Simulation summary

CaMn3O5 in P21/m, No. 11; r2SCAN+U; K/G 2.08; longitudinal speed of sound 6.81 km/s; transverse sound velocity 3.68 km/s; mean sound speed 4.11 km/s; characteristic Debye temperature Θ 551 K; minimum phonon thermal conductivity 1.6 W/(m K)
YRhF7 in P21/c, No. 14; r2SCAN; K/G 1.64; longitudinal speed of sound 4.82 km/s; transverse sound velocity 2.79 km/s; mean sound speed 3.10 km/s; characteristic Debye temperature Θ 384 K; minimum phonon thermal conductivity 1.0 W/(m K)
EuRh2Ge2 in I4/mmm, No. 139; r2SCAN (remark: metallic, and in good metals electrons carry most of the heat); K/G 1.62; longitudinal speed of sound 4.63 km/s; transverse sound velocity 2.69 km/s; mean sound speed 2.99 km/s; characteristic Debye temperature Θ 337 K; minimum phonon thermal conductivity 0.80 W/(m K)
Zr4GeAs in P4/mcc, No. 124; r2SCAN (remark: metallic, and in good metals electrons carry most of the heat); K/G 1.41; longitudinal speed of sound 5.95 km/s; transverse sound velocity 3.60 km/s; mean sound speed 3.98 km/s; characteristic Debye temperature Θ 437 K; minimum phonon thermal conductivity 1.0 W/(m K)
LaScCo4B4 in P4/mmm; r2SCAN (remark: metallic, and in good metals electrons carry most of the heat); K/G 1.67; longitudinal speed of sound 6.75 km/s; transverse sound velocity 3.90 km/s; mean sound speed 4.33 km/s; characteristic Debye temperature Θ 569 K; minimum phonon thermal conductivity 1.6 W/(m K)
La2Ir3PtGa4 in P-4m2, No. 115; r2SCAN (remark: metallic, and in good metals electrons carry most of the heat); K/G 3.62; longitudinal speed of sound 4.09 km/s; transverse sound velocity 1.84 km/s; mean sound speed 2.07 km/s; characteristic Debye temperature Θ 232 K; minimum phonon thermal conductivity 0.61 W/(m K)
CaMg3Cu in Cmmm, No. 65; r2SCAN (remark: metallic, and in good metals electrons carry most of the heat); K/G 1.79; longitudinal speed of sound 5.26 km/s; transverse sound velocity 2.98 km/s; mean sound speed 3.31 km/s; characteristic Debye temperature Θ 347 K; minimum phonon thermal conductivity 0.77 W/(m K)
Ti2PtCu2AuZn2 in P-4m2, No. 115; r2SCAN (remark: metallic, and in good metals electrons carry most of the heat); K/G 4.93; longitudinal speed of sound 4.35 km/s; transverse sound velocity 1.74 km/s; mean sound speed 1.97 km/s; characteristic Debye temperature Θ 241 K; minimum phonon thermal conductivity 0.74 W/(m K)
Rb4CaCd3F12 in Im-3m, No. 229; r2SCAN; K/G 2.32; longitudinal speed of sound 4.66 km/s; transverse sound velocity 2.44 km/s; mean sound speed 2.73 km/s; characteristic Debye temperature Θ 314 K; minimum phonon thermal conductivity 0.79 W/(m K)
MgTiWO6 in P-31c, No. 163; r2SCAN; K/G 1.86; longitudinal speed of sound 6.40 km/s; transverse sound velocity 3.58 km/s; mean sound speed 3.99 km/s; characteristic Debye temperature Θ 534 K; minimum phonon thermal conductivity 1.5 W/(m K)
NbNi8 in I4/mmm, No. 139; r2SCAN (remark: metallic, and in good metals electrons carry most of the heat); K/G 2.43; longitudinal speed of sound 6.10 km/s; transverse sound velocity 3.14 km/s; mean sound speed 3.52 km/s; characteristic Debye temperature Θ 469 K; minimum phonon thermal conductivity 1.4 W/(m K)
BiRuF6 in R-3, No. 148; r2SCAN; K/G 1.49; longitudinal speed of sound 2.67 km/s; transverse sound velocity 1.59 km/s; mean sound speed 1.76 km/s; characteristic Debye temperature Θ 212 K; minimum phonon thermal conductivity 0.53 W/(m K)
PtAu3 in C2/m, No. 12; r2SCAN (remark: metallic, and in good metals electrons carry most of the heat); K/G 7.15; longitudinal speed of sound 3.32 km/s; transverse sound velocity 1.14 km/s; mean sound speed 1.30 km/s; characteristic Debye temperature Θ 150 K; minimum phonon thermal conductivity 0.47 W/(m K)
ordered Ba3As0.5P1.5 in R3, No. 146; r2SCAN+rVV10; K/G 3.23; longitudinal speed of sound 3.23 km/s; transverse sound velocity 1.51 km/s; mean sound speed 1.70 km/s; characteristic Debye temperature Θ 147 K; minimum phonon thermal conductivity 0.29 W/(m K)
Ba3Mg2Au4 in C2/m; r2SCAN (remark: metallic, and in good metals electrons carry most of the heat); K/G 3.16; longitudinal speed of sound 2.56 km/s; transverse sound velocity 1.21 km/s; mean sound speed 1.36 km/s; characteristic Debye temperature Θ 131 K; minimum phonon thermal conductivity 0.29 W/(m K)
Mg6PtAg5 in Cmmm, No. 65; r2SCAN (remark: metallic, and in good metals electrons carry most of the heat); K/G 2.38; longitudinal speed of sound 4.17 km/s; transverse sound velocity 2.17 km/s; mean sound speed 2.42 km/s; characteristic Debye temperature Θ 278 K; minimum phonon thermal conductivity 0.70 W/(m K)
Ba2SrBi2 in Cmc21, No. 36; r2SCAN+rVV10; K/G 2.01; longitudinal speed of sound 2.41 km/s; transverse sound velocity 1.32 km/s; mean sound speed 1.47 km/s; characteristic Debye temperature Θ 123 K; minimum phonon thermal conductivity 0.22 W/(m K)
CaLaCuAl7 in P4mm; r2SCAN (remark: metallic, and in good metals electrons carry most of the heat); K/G 1.71; longitudinal speed of sound 6.04 km/s; transverse sound velocity 3.46 km/s; mean sound speed 3.85 km/s; characteristic Debye temperature Θ 422 K; minimum phonon thermal conductivity 0.98 W/(m K)
Y3AgGa12 in P4/mmm, No. 123; r2SCAN (remark: metallic, and in good metals electrons carry most of the heat); K/G 2.27; longitudinal speed of sound 4.10 km/s; transverse sound velocity 2.16 km/s; mean sound speed 2.42 km/s; characteristic Debye temperature Θ 270 K; minimum phonon thermal conductivity 0.66 W/(m K)
MgTi2O5 in C2/c, No. 15; r2SCAN; K/G 1.99; longitudinal speed of sound 8.66 km/s; transverse sound velocity 4.75 km/s; mean sound speed 5.29 km/s; characteristic Debye temperature Θ 719 K; minimum phonon thermal conductivity 2.1 W/(m K)
LaYO2Se in P21/m, No. 11; r2SCAN; K/G 2.33; longitudinal speed of sound 4.84 km/s; transverse sound velocity 2.53 km/s; mean sound speed 2.83 km/s; characteristic Debye temperature Θ 309 K; minimum phonon thermal conductivity 0.74 W/(m K)
Sr4Sn4O11 in P1; r2SCAN; K/G 1.62; longitudinal speed of sound 5.43 km/s; transverse sound velocity 3.16 km/s; mean sound speed 3.51 km/s; characteristic Debye temperature Θ 432 K; minimum phonon thermal conductivity 1.1 W/(m K)
C9H20LiN3O2S in P-1, No. 2; r2SCAN+rVV10; K/G 2.22; longitudinal speed of sound 3.56 km/s; transverse sound velocity 1.89 km/s; mean sound speed 2.11 km/s; characteristic Debye temperature Θ 303 K; minimum phonon thermal conductivity 0.95 W/(m K)
Sr2InBiN in P4/mmm, No. 123; r2SCAN+rVV10 (remark: metallic, and in good metals electrons carry most of the heat); K/G 1.42; longitudinal speed of sound 3.97 km/s; transverse sound velocity 2.39 km/s; mean sound speed 2.64 km/s; characteristic Debye temperature Θ 266 K; minimum phonon thermal conductivity 0.56 W/(m K)
SrVSiO5 in C2/c, No. 15; r2SCAN+U; K/G 2.20; longitudinal speed of sound 7.33 km/s; transverse sound velocity 3.90 km/s; mean sound speed 4.36 km/s; characteristic Debye temperature Θ 568 K; minimum phonon thermal conductivity 1.6 W/(m K)
Ag3SnF7 in Cm, No. 8; r2SCAN; K/G 6.19; longitudinal speed of sound 3.48 km/s; transverse sound velocity 1.27 km/s; mean sound speed 1.44 km/s; characteristic Debye temperature Θ 177 K; minimum phonon thermal conductivity 0.57 W/(m K)
Y4BiTe2Se in P2/m, No. 10; r2SCAN+rVV10 (remark: metallic, and in good metals electrons carry most of the heat); K/G 1.89; longitudinal speed of sound 4.20 km/s; transverse sound velocity 2.34 km/s; mean sound speed 2.61 km/s; characteristic Debye temperature Θ 255 K; minimum phonon thermal conductivity 0.53 W/(m K)
YMg4Ga2 in Cmmm, No. 65; r2SCAN (remark: metallic, and in good metals electrons carry most of the heat); K/G 1.64; longitudinal speed of sound 5.25 km/s; transverse sound velocity 3.04 km/s; mean sound speed 3.38 km/s; characteristic Debye temperature Θ 361 K; minimum phonon thermal conductivity 0.81 W/(m K)
Ba3Ag2Sb4 in C2/m, No. 12; r2SCAN+rVV10 (remark: metallic, and in good metals electrons carry most of the heat); K/G 2.10; longitudinal speed of sound 3.22 km/s; transverse sound velocity 1.74 km/s; mean sound speed 1.94 km/s; characteristic Debye temperature Θ 180 K; minimum phonon thermal conductivity 0.36 W/(m K)
Ir3B2 in Fdd2; r2SCAN (remark: metallic, and in good metals electrons carry most of the heat); K/G 3.39; longitudinal speed of sound 4.96 km/s; transverse sound velocity 2.28 km/s; mean sound speed 2.57 km/s; characteristic Debye temperature Θ 336 K; minimum phonon thermal conductivity 1.0 W/(m K)
LaAu4Al8Si in P4mm, No. 99; r2SCAN (remark: metallic, and in good metals electrons carry most of the heat); K/G 2.14; longitudinal speed of sound 4.95 km/s; transverse sound velocity 2.66 km/s; mean sound speed 2.96 km/s; characteristic Debye temperature Θ 332 K; minimum phonon thermal conductivity 0.81 W/(m K)
EuPtSb in Pnma, No. 62; r2SCAN (remark: metallic, and in good metals electrons carry most of the heat); K/G 2.10; longitudinal speed of sound 3.66 km/s; transverse sound velocity 1.98 km/s; mean sound speed 2.21 km/s; characteristic Debye temperature Θ 230 K; minimum phonon thermal conductivity 0.52 W/(m K)